Simulation summary

formula  symmetry  system  functional  band gap with the 4f electrons by r2SCAN+U [eV]
Eu₂FeH₆  Fm3̄m  U: 5, valence: 2  r²SCAN+U, with Eu²⁺ and U = 5 eV  1.59
Ce2AlB9  Cmmm  U: 5, valence: 3  r²SCAN+U, with Ce³⁺ and U = 5 eV  0.00
K3Eu2TaO6  C2/m  -  r²SCAN+U, with Eu²⁺ and U = 5 eV  1.71